First-principles data

compound & symmetry & theory & result \\
\hline
Mo2W2Si7Ge & I4mm & HSE06 & cell volume 323.8 Å³; number of atoms in the cell 24 \\
Sn5Pd4Co & P4/mmm & MACE-MPA-0 (machine-learned potential) & unit cell volume (Z = 1) 185.2 Å³; volume per atom 18.52 Å³ \\
Ag4SbTe2 & C2 & r²SCAN+rVV10 & unit-cell volume (28 atoms) 676.5 Å³; volume per atom 24.16 Å³ \\
HfZrO4 & Pc & r²SCAN & unit cell volume 135.1 Å³; number of atoms in the cell 12 \\
RbMgSbBr6 & P312 & GGA-PBEsol & unit cell volume (Z = 1) 327.4 Å³ \\
CuBr & P63mc & GGA-PBEsol & unit-cell volume (4 atoms) 87.30 Å³ \\
Al5Cu2Ni2Co & P4mm & HSE06 & volume of the conventional unit cell 123.2 Å³; number of atoms in the cell 10 \\
Cu3TaPo4 & P-42m & r²SCAN & unit cell volume (8 atoms) 230.8 Å³ \\
AlGaSb2 & Cm & PET-OMAD-S (machine-learned potential) & cell volume V 691.8 Å³; number of formula units Z 6 \\
HfSiC2 & P3m1 & PET-OMat-S (machine-learned potential) & unit cell volume (12 atoms) 159.7 Å³; volume per atom 13.31 Å³ \\
Mg2H4MoWO10 & P1 & MACE-MPA-0 (machine-learned potential) & unit-cell volume 225.8 Å³; number of formula units Z 1 \\
SnGeSi & Imm2 & LDA & cell volume V (12 atoms) 292.6 Å³; volume per atom 24.38 Å³ \\